Task: estimate the DFT (LDA) result for Mg6S3SeTe2 (space group Cm, no. 8) (remark: doubtful).
Answer: hole mass (harmonic mean over directions) 0.542 m_e

Task: estimate the Meep, on r²SCAN result for Ta8WRe3Au12 (space group Pm, no. 6).
Answer: wire-grid extinction ratio at 365 nm 29.4 dB and wire-grid transmittance at 365 nm 66 %

Task: estimate the r²SCAN with spin–orbit coupling result for YMgCrS4 (space group Imma, no. 74).
Answer: magnetic anisotropy constant 0.016 MJ/m³ and magnetic anisotropy energy 0.015 meV per magnetic atom

Q: What does DFT-r2SCAN give for Ba3LaSb2O9 (space group P-3m1, no. 164)?
A: The energy of formation is -2.6 eV/atom.

Task: estimate the DFT-r2SCAN result for LaYCr2C3 (space group Cm, no. 8).
Answer: largest spin moment within a sphere 0.99 μB

Q: What does DFT-r2SCAN give for Ti2Ni2RhIrAl2 (space group P-4m2)?
A: The elastic constant (C11) is 338 GPa, the elastic constant (C12) is 90.9 GPa, the elastic constant (C13) is 172 GPa, the elastic constant (C33) is 256 GPa, the elastic constant (C44) is 123 GPa and the elastic constant (C66) is 42.0 GPa.

Q: What does DFT-HSE06 give for Cd2MnTe3 (space group I-4m2)?
A: The calculated band gap is 2.1 eV.

Q: What does r²SCAN+rVV10 give for C8H12Cd2O11 (space group P-1, no. 2)?
A: The bulk over shear modulus is 2.12, the longitudinal sound speed is 4.51 km/s, the transverse sound speed is 2.43 km/s, the mean sound speed is 2.71 km/s, the Debye temperature is 388 K and the minimum lattice thermal conductivity is 1.2 W/(m K).

Task: estimate the r²SCAN+rVV10 result for CaMg3Cd2Bi4 (space group C2/m, no. 12).
Answer: energy of formation -0.4 eV/atom

Task: estimate the DFT-r2SCAN result for Mn3Ge2 (space group R-3m, no. 166).
Answer: shear modulus 70 GPa and Young's modulus 159 GPa

Q: What does LAK give for C2Si3 (space group Cm, no. 8) (remark: doubtful: it includes the strain energy of another functional's geometry)?
A: The energy of formation is 0.6 eV/atom.

Q: What does DFT-r2SCAN give for Zr2Mo4Ga3C3 (space group C2/c, no. 15)?
A: The elastic constant (C46) is 3.5 GPa.

Task: estimate the r²SCAN+rVV10 with HSE06 band edges result for a film of BaGeF6 (11-20) [R-3m] on MgCl2 (0001) [P-3m1].
Answer: valence offset (film less substrate) -1.60 eV and conduction offset (film less substrate) -0.05 eV

Q: What does SevenNet-0 (machine-learned potential) give for PtAlIn (space group P4/nmm, no. 129) (+2.25% uniaxial strain along [100])?
A: The energy relative to the unstrained cell is 2.302 meV/atom and the uniaxial stress, positive in tension is 1.649 GPa.

Q: What does DFT-PBEsol give for Cr4Zn2CN (space group P-3m1, no. 164)?
A: The lowest optical phonon at the zone centre (negative if imaginary) is 89.06 cm⁻¹.

Q: What does r²SCAN+rVV10 give for MgHgSe2 (space group C2/m, no. 12)?
A: The energy above hull is 75 meV/atom, the cohesive energy is 2.78 eV/atom, the density is 6.54 g/cm³ and the formation energy with spin-orbit coupling is -0.790 eV/atom.

Q: What does DFT-r2SCAN give for Ag15Cu15Mg70 amorphous alloy (remark: a learned potential made the glass; not converged)?
A: The thermopower at 300 K is -5.3 μV/K.

Task: estimate the HSE06 on a learned potential's paths result for copper interstitial migration in Cu3TaTeSe3 (space group R3m, no. 160) (ion charge: 1, path: the easiest).
Answer: migration barrier 0.18 eV

Q: What does DFT-r2SCAN give for FeCuSn4 (space group I4/mcm, no. 140)?
A: The bulk modulus is 71 GPa.

Q: What does DFT-r2SCAN give for Sc4MgRhGa2 (space group R-3m, no. 166)?
A: The energy of formation is -0.6 eV/atom.

Q: What does HISS give for Y5O7 (space group C2/m, no. 12)?
A: The density of states within about 0.4 eV of the Fermi level is 0.095 states/eV per atom.

Task: estimate the HSE06+D3(BJ) result for ZrSnPtS6 (space group P3m1, no. 156) (+2.25% shear strain between [11-20] and [1-100]) (remark: without LO-TO splitting).
Answer: top optical phonon 384 cm-1

Q: What does r²SCAN+rVV10 give for NaCl-type HgTe?
A: The nearest neighbours (Hg–Te) is 3.02 Å.

Task: estimate the DFT-r2SCAN result for Zn2InGa2 (space group I4/mmm, no. 139).
Answer: bulk modulus 61 GPa

Q: What does DFT (LDA) give for InGa4P4Sb (space group R3m, no. 160) (on the lattice of InGa4As4Sb)?
A: The density of states within about 0.2 eV of the Fermi level is 0.113 states/eV per atom.

Task: estimate the r²SCAN+rVV10 with HSE06 band edges result for NaBiO3 (0001) [R-3] contacted by ScPd3 (111) [Pm-3m] (remark: this method failed a lab check: a barrier's change between two metals on one substrate).
Answer: electron barrier -0.875 eV and hole barrier 3.51 eV

Q: What does r²SCAN+U shifted to the HSE06 gap give for Ba3NiGe2O8 (space group P-3m1, no. 164)?
A: The refractive index at 589 nm (across c) is 1.87 and the refractive index at 589 nm (along c) is 1.92.

Task: estimate the DFT-r2SCAN result for Ag12GaAl6 (space group R-3, no. 148).
Answer: states at the Fermi level 0.27 per eV per atom

Q: What does r²SCAN with spin–orbit coupling give for CdZnGe2P4 (space group I-4, no. 82)?
A: The undoped conductivity over relaxation time (a, 900 K) is 0.0022 ×10¹⁸ per Ω m s and the undoped conductivity over relaxation time (c, 900 K) is 0.0021 ×10¹⁸ per Ω m s.

Task: estimate the DFT-r2SCAN result for cubic Laves phase HfFe2.
Answer: absorption of a small sphere in water (400 to 700 nm) 13 μm²/μm³ and absorption of a small sphere in water (700 to 1350 nm) 3.6 μm²/μm³

Task: estimate the DFT-PBEsol result for ScFeSi (space group Pnma, no. 62).
Answer: net moment 0.0 μB/atom

Task: estimate the DFT-HSE06 result for a complex of a gallium dopant on an aluminum site and a calcium dopant on an aluminum site (Ga_Al–Ca_Al) in AlN.
Answer: binding energy (positive if they attract) (Fermi level at the valence band's top) 0.02 eV, binding energy (positive if they attract) (Fermi level at mid-gap) -0.04 eV, binding energy (positive if they attract) (Fermi level at the conduction band's bottom) -0.04 eV and binding energy (positive if they attract) (between neutral defects) 0.01 eV